Computed values

GGA-PBEsol predicts that Ta2WCo (Fm-3m, No. 225) has a volume of the conventional unit cell of 245.4 Å³ and a number of atoms in the cell of 16.
r²SCAN+rVV10 gives CsCuSe4 (P212121, No. 19) a unit-cell volume of 687.4 Å³ and a number of formula units Z of 4.
r²SCAN gives Ba3Nb2O8 (C2, No. 5) a unit cell volume (Z = 2) of 452.9 Å³.
GGA-PBEsol gives LiBaBi (P4/nmm, No. 129) a unit-cell volume of 188.4 Å³, a number of atoms in the cell of 6 and a volume per atom of 31.41 Å³.
PBE+U predicts that Ca2RuMnO6 (P21/c, No. 14) has a volume of the conventional unit cell (20 atoms) of 231.0 Å³ and a volume per atom of 11.55 Å³.
GGA-PBE gives ZrCuAl2 (P4/nmm, No. 129) a unit-cell volume of 134.6 Å³ and a number of atoms in the cell of 8.
GGA-PBEsol gives KLiMgO2 (C2/m, No. 12) a unit cell volume of 258.1 Å³ and a number of atoms in the cell of 20.
r²SCAN+U gives Fe9O14 (P-1) a unit cell volume (23 atoms) of 234.4 Å³.
optB86b-vdW predicts that CuTa2S4 (P3m1, No. 156) has a conventional cell volume (Z = 1) of 123.4 Å³ and a volume per atom of 17.63 Å³.
GGA-PBEsol predicts that FeCo2Ni (P-6m2) has a volume of the unit cell of 42.10 Å³, a number of formula units Z of 1 and a volume per atom of 10.52 Å³.
SevenNet-l3i5 (machine-learned potential) predicts that MnCoPd2Ni8 (P-1, No. 2) has a cell volume V of 141.1 Å³ and a number of atoms in the cell of 12.
HSE predicts that BaPt5 (P6/mmm, No. 191) has a volume of the unit cell of 115.1 Å³, a number of atoms in the cell of 6 and a volume per atom of 19.19 Å³.
r²SCAN predicts that Cd4SnSe2Te3 (R3m, No. 160) has a volume of the unit cell (hexagonal axes) of 799.4 Å³ and a number of formula units Z of 3.
SevenNet-0 (machine-learned potential) gives SiC (Imm2, No. 44) a cell volume V of 126.0 Å³ and a number of formula units Z of 6.
PET-MAD-S 1.6 (machine-learned potential) predicts that Cd2AlIn3O8 (R-3m, No. 166) has a cell volume V (hexagonal axes) of 543.8 Å³, a number of formula units Z of 3 and a volume per atom of 12.95 Å³.
r²SCAN predicts that Y4Bi3As (P4/nmm, No. 129) has a unit cell volume (16 atoms) of 478.1 Å³.
SevenNet-0 (machine-learned potential) predicts that CdMgW2O8 (P2, No. 3) has a unit cell volume of 149.0 Å³, a number of atoms in the cell of 12 and a volume per atom of 12.41 Å³.
r²SCAN predicts that WAlS4 (Cmmm) has a cell volume (12 atoms) of 228.6 Å³ and a volume per atom of 19.05 Å³.
r²SCAN gives B2 RhAl (Pm-3m, No. 221) a volume of the unit cell (Z = 1) of 26.50 Å³.
PET-OMat-S (machine-learned potential) predicts that Zr4TiN5 (R-3m) has a conventional cell volume (hexagonal axes) of 349.3 Å³ and a number of atoms in the cell of 30.
r²SCAN+rVV10 predicts that LuOCl (R-3m, No. 166) has a unit cell volume (hexagonal axes) of 325.3 Å³ and a number of formula units Z of 6.
WC gives Ba2PtNiSb2 (P-6m2, No. 187) a cell volume (6 atoms) of 169.2 Å³.
HSE06+D3 predicts that HfS2Br2 (C2/m, No. 12) has a cell volume of 533.6 Å³ and a number of formula units Z of 4.
r²SCAN gives Ti2VB2 (P4/mbm) a volume of the conventional unit cell of 110.8 Å³, a number of atoms in the cell of 10 and a volume per atom of 11.08 Å³.
r²SCAN+rVV10 gives Y2RuO6 (P21/c, No. 14) a unit cell volume of 225.2 Å³ and a number of atoms in the cell of 18.
MACE-MPA-0 (machine-learned potential) gives CoFe2Ni (Pmm2, No. 25) a volume of the conventional unit cell of 46.17 Å³, a number of formula units Z of 1 and a volume per atom of 11.54 Å³.
r²SCAN+rVV10 predicts that BiTeS3 (P21/m) has a volume of the conventional unit cell (Z = 2) of 280.2 Å³ and a volume per atom of 28.02 Å³.
r²SCAN gives ZrNbPd12Sb2 (I4/mmm, No. 139) a unit cell volume of 510.6 Å³ and a number of atoms in the cell of 32.
TM gives SrAuO2 (C2/m) a cell volume V of 251.8 Å³ and a number of atoms in the cell of 16.
PET-MAD-S 1.6 (machine-learned potential) predicts that In2AlAs2Sb (I-4m2, No. 119) has a conventional cell volume (12 atoms) of 340.6 Å³.
r²SCAN+U predicts that CoGa2O4 (Fd-3m, No. 227) has a unit cell volume (56 atoms) of 583.0 Å³.
r²SCAN+rVV10 predicts that Cs2HgI4 (P21/m, No. 11) has a cell volume (14 atoms) of 660.4 Å³.